Crystal, Space group, Method, Result
tetragonal In2BaTe4, #125, r2SCAN meta-GGA, unit-cell volume 542.2 Å³; number of atoms in the cell 14
monoclinic In2Si2TeS5, #8, rVV10, cell volume V (20 atoms) 484.1 Å³
trigonal SrRe2O8 (strontium perrhenate), #164, r2SCAN meta-GGA, conventional cell volume (Z = 1) 192.5 Å³; volume per atom 17.50 Å³
orthorhombic Ga3AuV12, #47, DFT (PBEsol), cell volume V (16 atoms) 213.6 Å³
trigonal ZnPtBa6, #163, r2SCAN meta-GGA, unit cell volume (Z = 2) 849.9 Å³
trigonal ZnMgTe2, #156, r2SCAN meta-GGA, volume of the conventional unit cell 124.6 Å³; number of formula units Z 1
tetragonal Ni2Er2Li, #127, r2SCAN meta-GGA, unit-cell volume 188.7 Å³; number of atoms in the cell 10
tetragonal Al6CoLa, #123, DFT-LDA, cell volume V 142.8 Å³; number of formula units Z 1
orthorhombic AlGaTi2, #65, DFT (PBEsol), volume of the unit cell 124.0 Å³; number of formula units Z 2
monoclinic GaLaN2, #14, r2SCAN meta-GGA, unit cell volume 243.8 Å³; number of atoms in the cell 16
cubic MoNbBa2O6, #225, r2SCAN meta-GGA, volume of the conventional unit cell 549.6 Å³; number of atoms in the cell 40; volume per atom 13.74 Å³
trigonal Ge7Si, #156, DFT-LDA, cell volume 171.8 Å³; number of formula units Z 1